{"compound": "Pd5Pt2", "space_group": "C2/m", "method": "DFT-r2SCAN", "stiffness matrix element C11 [GPa]": 284, "stiffness matrix element C12 [GPa]": 180, "stiffness matrix element C13 [GPa]": 151, "stiffness matrix element C22 [GPa]": 242, "stiffness matrix element C23 [GPa]": 175, "stiffness matrix element C33 [GPa]": 284}
{"compound": "NpPbTl2F8", "space_group": "#119", "method": "r²SCAN+U", "Pb 6p orbital occupancy per atom": 0.6, "band center ε_6p − E_VBM of occupied Pb states [eV]": -4.27, "Np 6d orbital occupancy per atom": 1.1, "band center ε_6d − E_VBM of occupied Np states [eV]": -4.60, "Np 5f orbital occupancy per atom": 3.6, "band center ε_5f − E_VBM of occupied Np states [eV]": -1.00}
{"compound": "Sc2WFe3", "space_group": "P63/mmc", "method": "DFT-r2SCAN", "CIE L*": 78, "colour parameter a*": 1, "color parameter b*": 4, "CIELAB chroma C*": 4}
{"compound": "C4H14N2O10S2V", "space_group": "P-1", "method": "r²SCAN+U+rVV10", "saturation magnetization [T]": 0.039}
{"compound": "MgCd3Te4", "space_group": "P-43m", "method": "r²SCAN with spin–orbit coupling", "intrinsic carrier concentration ni at T = 900 K [cm⁻³]": 3.5e+15}
{"compound": "C16H26O2S2", "space_group": "#2", "method": "r²SCAN+rVV10", "distance to the convex hull [meV/atom]": 118, "atomisation energy per atom [eV atom⁻¹]": 4.44, "D_calc [g cm⁻³]": 1.32}
{"compound": "Mo2WTe4Se2", "space_group": "#156", "system": "free holes", "method": "HSE06 with spin–orbit coupling", "absolute Seebeck coefficient S(T = 600 K) at doping level N = 1e+18 cm⁻³ [μV/K]": 572, "absolute Seebeck coefficient S(T = 600 K) at doping level N = 1e+19 cm⁻³ [μV/K]": 402, "absolute Seebeck coefficient S(T = 600 K) at doping level N = 1e+20 cm⁻³ [μV/K]": 209, "absolute Seebeck coefficient S(T = 600 K) at doping level N = 1e+21 cm⁻³ [μV/K]": 87}
{"compound": "FeCrSrP2", "space_group": "#119", "method": "DFT (LDA)", "remark": "doubtful: it relaxed to a cell whose proportions differ from the given one's by over 8%", "electronic DOS in a window of about ±0.2 eV centered on the Fermi energy [states/eV per atom]": 0.835, "spin polarization P close to the Fermi level [%]": -35.08, "maximum local spin moment [μB]": 1.114}